HgK2Br3Cl (Cm, monoclinic)
functional: HSE06
remark: doubtful: it includes the strain energy of another functional's geometry
mixing energy relative to K2HgCl4 and K2HgBr4 in the C2/m structure: 3.206 meV/atom